Computed values

Calculations on the cubic MgO(100)/tetragonal ZrGeO4(112) interface, lattice match 2 with r2SCAN+rVV10 with HSE06 band edges yield a valence band offset Ev(film) − Ev(substrate) of 0.988 eV and a conduction band offset Ec(film) − Ec(substrate) of 1.86 eV.
Calculations on La4AgTe2Se (space group P2/m, #10) with r2SCAN+rVV10 yield a bulk modulus B of 60 GPa.
Calculations on Ti4CuAl3 intermetallic (space group Pmma, #51) with r2SCAN yield an electric field gradient Vzz at Cu of -4.67 ×10²¹ V/m², an electric field gradient asymmetry η at the copper nucleus of 0.11, a magnitude of CQ(Cu) of 24.9 MHz and a position of the highest-frequency peak in the copper NQR spectrum of 12.5 MHz.
Calculations on Ga(SO4)F (space group C2/c, #15) with r2SCAN yield an avg. Bader vol. (Ga) of 6.5 Å3, an avg. Bader vol. (S) of 3.3 Å3, an avg. Bader vol. (O) of 13.9 Å3 and an avg. Bader vol. (F) of 13.2 Å3.